{"compound": "Ag2HgPbS2Te2", "space_group": "C2", "method": "DFT (r2SCAN)", "mean distance between the lead site and the 2 closest atoms [Å]": 2.587}